| compound | space group | system | method | remark | result |
|---|---|---|---|---|---|
| stannite CuZn2InS4(100) slab | - | t_film = 8.1 Å | r²SCAN | - | mean distance to the nearest neighbour 2.320 Å; distance between the film's outermost nuclei 7.861 Å; shortest distance between two atoms 2.160 Å |
| a-ZnSnO3 | - | lithium substituting for zinc | HSE06 | this method missed its lab check; a learned potential made the glass | standard deviation over sites of the vertical level above valence band (charge 0 to -1) 0.45 eV |
| Hg2BeTe3 | Cc, No. 9 | - | HSE06 | - | theoretical least direct gap 1.10 eV |
| Fm-3m copper(100)/P4_2/nmc hafnium oxide (001) | - | - | r2SCAN+rVV10 with HSE06 band edges | this method failed a lab check: a barrier's change between two metals on one substrate | electron barrier 1.55 eV; hole barrier 4.76 eV |
| cesium hexabromouranate(V) (CsUBr6) | R-3m, No. 166 | - | r2SCAN+U | - | nearest neighbours (U–Br) 2.69 Å; nearest neighbours (Cs–Br) 3.93 Å |
| NaAcF4 | P4/mmm | - | r²SCAN | - | energy above hull 65 meV/atom; cohesive energy 5.32 eV/atom; density 5.57 g/cm³; formation energy with spin-orbit coupling -3.968 eV/atom |
| Na3Bi2NpS6 | C2/m, No. 12 | - | r²SCAN | - | electrons per atom (filled shells, Bi 6s) 2.0; band centre from the valence band top (filled shells, Bi 6s) -10.79 eV; electrons per atom (filled shells, Bi 6p) 2.1; electrons per atom (filled shells, Np 6d) 1.9; electrons per atom (filled shells, Np 5f) 4.2; band centre from the valence band top (filled shells, Np 5f) -0.32 eV |
| Sc3Pd2Cu | P-3m1 | - | r²SCAN | - | width of hyperbolic range 0.00 eV; mean interband ε2 from 800 to 2500 nm 13 |
| CuAu-ordered Ga2SbAs | P-4m2 | - | r2SCAN+rVV10 | - | mean on site force constant (Ga) 139 N/m; mean on site force constant (Sb) 173 N/m; mean on site force constant (As) 159 N/m |
| Si10GeC | Cm, No. 8 | - | r2SCAN+SOC | - | density of states within about 0.4 eV of the Fermi level 0.051 states/eV per atom |
| Zr4ZnInC2 | P-6m2 | Ga substituting for Zn, 1 in 4 | r²SCAN | - | substitution energy -1.00 eV |
| Ba3Sn | P63/m | - | r²SCAN | - | elastic constant (C11) 13.9 GPa; elastic constant (C12) 5.3 GPa; elastic constant (C13) 14.1 GPa; elastic constant (C33) 32.6 GPa; elastic constant (C44) 14.4 GPa |